DFT results

Y4Pt3Ga16 (No. 123)
functional: r²SCAN
reflectance at a wavelength of 450 nm: 60 %
reflectance at a wavelength of 550 nm: 60 %
reflectance at a wavelength of 633 nm: 62 %
reflectance at a wavelength of 650 nm: 62 %

Y2NiGe3 (No. 191)
functional: r²SCAN
elastic modulus c11: 223 GPa
elastic modulus c12: 79.9 GPa
elastic modulus c13: 39.6 GPa
elastic modulus c33: 150 GPa
elastic modulus c44: 56.6 GPa

LiCu3Re6Te3Se6S2 (R-3c)
functional: r²SCAN
calculated energy gap: 1.32 eV

InSn3 (P21/m)
functional: r²SCAN
N(EF) with SOC: 0.47 per eV per atom

Li5TcO6 (C2/m)
functional: r²SCAN
remark: without LO-TO splitting
highest-frequency Γ mode without LO–TO splitting: 763 cm^-1

aluminum thiophosphate (AlPS4) (No. 23)
functional: r2SCAN+D3(BJ)
lattice parameter a: 5.615 Å
b: 5.633 Å
lattice parameter c: 9.177 Å
crystallographic density Dx: 2.130 g/cm3
mean nearest-neighbour distance: 2.083 Å

Ca2YSn9 (No. 123)
functional: r²SCAN
calcium 3d density of states at the Fermi energy per eV per calcium atom: 0.23
yttrium 4d density of states at the Fermi energy per eV per yttrium atom: 0.46
tin 5s density of states at the Fermi energy per eV per tin atom: 0.061
tin 5p density of states at the Fermi energy per eV per tin atom: 0.32

Ti3Mo (Cmcm)
functional: r²SCAN
cell volume per atom: 16.4 Å³/atom

Ba2AlO4 (I4/mmm)
functional: BEEF-vdW
C33: 134.6 GPa
C44: 37.43 GPa
Poisson's ratio from the Hill-averaged bulk and shear moduli: 0.294
longitudinal acoustic velocity (polycrystalline average): 4.925 km s⁻¹
polycrystalline transverse sound velocity: 2.659 km s⁻¹
Debye temperature from elastic constants: 357.0 K

CaAl2Te4 (No. 125), Te self-interstitial (Te_i)
functional: r2SCAN+rVV10 with HSE06 band edges
charge-state transition level (2+/+) referenced to the VBM: 1.12 eV
charge-state transition level (2+/+) under the CBM: 0.85 eV
charge-state transition level (+/0) referenced to the VBM: 1.22 eV
charge-state transition level (+/0) under the CBM: 0.75 eV
charge-state transition level (0/−) referenced to the VBM: 1.73 eV
charge-state transition level (0/−) under the CBM: 0.24 eV

amorphous Zn65In14Ge13Si8 oxide
functional: r2SCAN+rVV10
remark: a learned potential made the glass; this method failed its lab check; its conductivities tend to be low
kAF (T = 300 K): 0.723 W m-1 K-1
α(300 K): 0.280 mm²/s

AgCu2TaTe4 (P-42m), carriers: holes
functional: a model fitted to full electron-phonon transport (PBEsol, on bands fitted to HSE06's, with spin-orbit coupling)
maximum p-type power factor (direction-averaged, from a model fitted to full matrix elements): 28 μW/(cm K²)

YZnGe (No. 194), neutral Zn vacancy (VZn), Zn-rich chemical potentials
functional: r²SCAN
E_f: 0.89 eV

Cu2CoScO5 (No. 7)
functional: r2SCAN+U
site magnetic moment (max.): 2.55 Bohr magnetons
saturation magnetic polarisation Js: 0.00 T
energy by which FM order is favored over the best competing order: -6 meV per magnetic atom

Sr2SnSe3F2 (Pnma), Sr 3d core level, reference: strontium, in space group 225
functional: r²SCAN
EB referred to the valence-band maximum (VBM): 132.73 eV
XPS chemical shift: -1.47 eV
initial-state contribution to the core-level shift: -3.06 eV
final-state screening contribution to the chemical shift: 1.58 eV

BaPtZn3 (No. 74)
functional: r²SCAN
maximum ρλ over the transport axes: 35.1 ×10⁻¹⁶ Ω m²

Nb2MoRh9 (No. 123)
functional: r²SCAN
imaginary dielectric function ε2 (interband only) at 3 eV: 32
imaginary dielectric function ε2 (interband only) at 5 eV: 7.5

Ti2In2N (No. 166)
functional: r²SCAN
formation energy from the elements: -0.93 eV per atom

chalcopyrite zinc tin nitride (No. 122), Sn self-interstitial (Sn_i)
functional: r2SCAN with HSE06 band edges
remark: further charges may be stable
charge-state transition level (+/0) under the CBM: 0.01 eV

LiLaHf2N4 (No. 63)
functional: r2SCAN shifted to the HSE06 gap
a-axis refractive index at 589 nm: 3.74
refractive index nb at 589 nm: 3.11
refractive index nc at 589 nm: 2.93

As3Se3O2 (No. 139)
functional: r2SCAN+D3(BJ)
formation energy from the elements: -0.30 eV per atom

LaRhSi3 (I4mm)
functional: r²SCAN
hyperbolic bandwidth: 0.00 eV
mean imaginary part of the interband dielectric function from 800 to 2500 nm: 32

InF2 (No. 15), conduction electrons
functional: HSE06+SOC
Seebeck coefficient (1e+18 cm⁻³ doping, 300 K): -410 μV/K
Seebeck coefficient (1e+19 cm⁻³ doping, 300 K): -219 μV/K
Seebeck coefficient (1e+20 cm⁻³ doping, 300 K): -72 μV/K

NaYAs2O7 (No. 5), [100] axis strained uniaxially by +2%
functional: HSE06+BSE
EB of the lowest-lying direct exciton: 1.229 eV
lowest bright exciton energy: 4.635 eV
refractive index at 589 nm including excitonic effects: 1.805